Within PBEsol, F6PtTl2 (space group Fm-3m, cubic) is found to have a volume of 17 Å³ per atom.
Within PBEsol, Co7Fe9 (space group Pm-3m, cubic) is found to have an electron phonon coupling lambda (carriers by spin, minority) of 0.38 and a transport electron phonon coupling (carriers by spin, minority) of 0.41.
Within r2SCAN, MgNb2S4 (space group Pnnm) is found to have a bulk modulus of 94 GPa.
BGeNb3 (space group Cmcm, orthorhombic) was studied in r2SCAN, where its absorption of a small sphere in water (400 to 700 nm) equals 12 μm²/μm³ and its absorption of a small sphere in water (700 to 1350 nm) equals 4.4 μm²/μm³.
Within r2SCAN+rVV10, GaSiTe (space group R-3m, rhombohedral) is found to have a mean Bader basin volume (Ga) of 18.3 Å³, a mean Bader basin volume (Si) of 22.2 Å³ and a mean Bader basin volume (Te) of 39.3 Å³.
A hafnium vacancy defect in o-HfO2 (space group Pca21, orthorhombic) was studied in PBE0 (remark: v_Hf(-4) may not be converged; v_Hf can rearrange into a lower defect), where its transition level above valence band (-2/-4) equals 2.37 eV.
Within r2SCAN, IrSc2Zr (space group Cmcm, orthorhombic) (remark: metallic, and in good metals electrons carry most of the heat) is found to have a bulk over shear modulus of 3.03, a longitudinal sound speed of 4.08 km/s, a transverse sound speed of 1.95 km/s, a mean sound speed of 2.19 km/s, a Debye temperature of 236 K and a minimum lattice thermal conductivity of 0.58 W/(m K).
Within r2SCAN+rVV10, Cs3Sb4Sn2Ta14W8 (space group C2/m, monoclinic) is found to have a mean surface energy of the equilibrium shape of 0.36 J/m², a share of the equilibrium shape on its main form of face of 87 % and a sphericity of the equilibrium shape of 0.39.
Bi2Mo2O13Te2 (space group P-1, triclinic) was studied in r2SCAN, where its formation energy equals -1.6 eV per atom.
Nb5Fe (space group P4/mmm) (+0.8% biaxial strain in the (001) plane) was studied in HSE06, where its lowest optical phonon at the zone centre (negative if imaginary) equals 35.62 cm⁻¹.
ordered Ga0.5Al0.5Sb (space group P-4m2, tetragonal) was studied in r2SCAN+rVV10, where its thermal expansion at 300 K (a) equals 5.3 ppm/K, its thermal expansion at 300 K (b) equals 5.3 ppm/K and its thermal expansion at 300 K (c) equals 5.5 ppm/K.
Within r2SCAN, BiCu2Mg2Sb (space group P-4m2, tetragonal) is found to have a density of 6.814 g/cm³, a mean distance to the nearest neighbour of 2.703 Å, a lattice constant a of 4.435 Å, a lattice constant c of 12.55 Å and a mean distance from the Mg site to its 4 nearest neighbours of 2.717 Å.